When glaserite-type Rb3Lu(PO4)2 is calculated with HSE06, the total spin moment per formula unit is 0.00 μB.
When Re5GeB2 (#140) is calculated with r²SCAN, the total spin moment per formula unit is 0.00 μB.